First-principles data

orthorhombic LuAsSe (No. 62)
functional: r²SCAN with spin–orbit coupling
remark: The undoped crystal's own electrons and holes change the coefficient by 10 μV/K or more up to 10¹⁹ per cm³ at 300 K, up to 10²⁰ at 600 K and up to 10²⁰ at 900 K, and the second set's often at heavier doping and lower temperature too. Those values, of which some even have their sign reversed, hang on the gap, and on giving electrons and holes the same relaxation time. r2SCAN usually makes a gap too narrow
a-axis electrical conductivity per relaxation time σ/τ of the undoped material at 300 K: 0.18 ×10¹⁸ per Ω m s
a-axis electrical conductivity per relaxation time σ/τ of the undoped material at 600 K: 0.93 ×10¹⁸ per Ω m s
a-axis electrical conductivity per relaxation time σ/τ of the undoped material at 900 K: 2.2 ×10¹⁸ per Ω m s
undoped electrical conductivity over relaxation time along the b axis at 300 K: 6.3 ×10¹⁸ per Ω m s
undoped electrical conductivity over relaxation time along the b axis at 600 K: 23 ×10¹⁸ per Ω m s
undoped electrical conductivity over relaxation time along the b axis at 900 K: 48 ×10¹⁸ per Ω m s

hexagonal DyCuPb (No. 186)
functional: DFT-HSE06
intrinsic electrical conductivity divided by the relaxation time at 300 K: 100 ×10¹⁸ per Ω m s
intrinsic electrical conductivity divided by the relaxation time at 600 K: 100 ×10¹⁸ per Ω m s
intrinsic electrical conductivity divided by the relaxation time at 900 K: 100 ×10¹⁸ per Ω m s

orthorhombic BiCuSnS4 (No. 74)
functional: HSE06 with spin–orbit coupling
intrinsic electrical conductivity divided by the relaxation time at 300 K: 0.0086 ×10¹⁸ per Ω m s
intrinsic electrical conductivity divided by the relaxation time at 600 K: 0.39 ×10¹⁸ per Ω m s
intrinsic electrical conductivity divided by the relaxation time at 900 K: 1.7 ×10¹⁸ per Ω m s

tetragonal ordered In0.5Ga0.5S (No. 140)
functional: r²SCAN with spin–orbit coupling
remark: The undoped crystal's own electrons and holes change the coefficient by 10 μV/K or more up to 10²⁰ per cm³ at 300 K, up to 10²⁰ at 600 K and up to 10²⁰ at 900 K, and the second set's often at heavier doping and lower temperature too. Those values, of which some even have their sign reversed, hang on the overlap, and on giving electrons and holes the same relaxation time. r2SCAN can close a real gap. HSE06 gives these bands no gap
intrinsic electrical conductivity divided by the relaxation time at 300 K: 9.8 ×10¹⁸ per Ω m s
intrinsic electrical conductivity divided by the relaxation time at 600 K: 13 ×10¹⁸ per Ω m s
intrinsic electrical conductivity divided by the relaxation time at 900 K: 18 ×10¹⁸ per Ω m s

ScAuGe (P63mc)
functional: HSE06 with spin–orbit coupling
a-axis electrical conductivity per relaxation time σ/τ of the undoped material at 300 K: 35 ×10¹⁸ per Ω m s
a-axis electrical conductivity per relaxation time σ/τ of the undoped material at 600 K: 40 ×10¹⁸ per Ω m s
a-axis electrical conductivity per relaxation time σ/τ of the undoped material at 900 K: 47 ×10¹⁸ per Ω m s
intrinsic c-axis conductivity per unit relaxation time (σc/τ) at T = 300 K: 14 ×10¹⁸ per Ω m s
intrinsic c-axis conductivity per unit relaxation time (σc/τ) at T = 600 K: 16 ×10¹⁸ per Ω m s
intrinsic c-axis conductivity per unit relaxation time (σc/τ) at T = 900 K: 20 ×10¹⁸ per Ω m s

monoclinic Sb2SeS2 (No. 12)
functional: r²SCAN with spin–orbit coupling
remark: The undoped crystal's own electrons and holes change the coefficient by 10 μV/K or more up to 10¹⁸ per cm³ at 900 K, and the second set's often at heavier doping and lower temperature too. Those values hang on the gap, and on giving electrons and holes the same relaxation time. r2SCAN usually makes a gap too narrow. HSE06 gives these bands a gap of 1.36 eV
intrinsic electrical conductivity divided by the relaxation time at 600 K: 0.00026 ×10¹⁸ per Ω m s
intrinsic electrical conductivity divided by the relaxation time at 900 K: 0.015 ×10¹⁸ per Ω m s

orthorhombic antiperovskite Ca3SiO (No. 62)
functional: r²SCAN with spin–orbit coupling
remark: The undoped crystal's own electrons and holes change the coefficient by 10 μV/K or more up to 10¹⁸ per cm³ at 600 K and up to 10¹⁹ at 900 K, and the second set's often at heavier doping and lower temperature too. Those values hang on the gap, and on giving electrons and holes the same relaxation time. r2SCAN usually makes a gap too narrow. HSE06 gives these bands a gap of 0.62 eV
intrinsic c-axis conductivity per unit relaxation time (σc/τ) at T = 300 K: 0.0029 ×10¹⁸ per Ω m s
intrinsic c-axis conductivity per unit relaxation time (σc/τ) at T = 600 K: 0.22 ×10¹⁸ per Ω m s
intrinsic c-axis conductivity per unit relaxation time (σc/τ) at T = 900 K: 1.1 ×10¹⁸ per Ω m s

trigonal ordered ZnTe0.8Se0.2 (No. 156)
functional: r²SCAN with spin–orbit coupling
remark: The undoped crystal's own electrons and holes change the coefficient by 10 μV/K or more up to 10¹⁸ per cm³ at 900 K, and the second set's often at heavier doping and lower temperature too. Those values hang on the gap, and on giving electrons and holes the same relaxation time. r2SCAN usually makes a gap too narrow. HSE06 gives these bands a gap of 1.22 eV
a-axis electrical conductivity per relaxation time σ/τ of the undoped material at 600 K: 0.0013 ×10¹⁸ per Ω m s
a-axis electrical conductivity per relaxation time σ/τ of the undoped material at 900 K: 0.028 ×10¹⁸ per Ω m s